Simulation summary

CdHgS2 (space group Pmc2_1) was studied in r²SCAN+D3(BJ)-ATM, where its volume of the conventional unit cell equals 203.3 Å³ and its number of formula units Z equals 2.

Within r2SCAN, Mg3Ru2In5 (space group Pm) is found to have a volume of the unit cell (10 atoms) of 203.1 Å³.